Calculated properties

With r2SCAN, we obtain for Li11TiSb5 in Cm a shear modulus of 24 GPa and a Young's modulus of 58 GPa.
With r2SCAN, we obtain for BaAgZr2F11 in I41/a a volume of 13.7 Å³/atom.
With r2SCAN, we obtain for MgAl4S7 in Pmn21 an electron density of states mass of 0.40 m_e, an effective density of conduction states at 300 K of 6.4e+18 per cm³, a distance to the next conduction band of 0.33 eV, a hole mass of 2.2 m_e, a hole density of states mass of 6.3 m_e and an effective density of valence states at 300 K of 4e+20 per cm³.
Calculations on CaAgSn2Se4 in P2/m with r2SCAN+rVV10 yield an electrons per atom (filled shells, Ag 4d) of 9.8, a band centre from the Fermi level (filled shells, Ag 4d) of -3.88 eV, an electrons per atom (filled shells, Sn 5s) of 1.8, a band centre from the Fermi level (filled shells, Sn 5s) of -5.97 eV, an electrons per atom (filled shells, Sn 5p) of 1.8 and an electrons per atom (filled shells, Se 4p) of 4.8.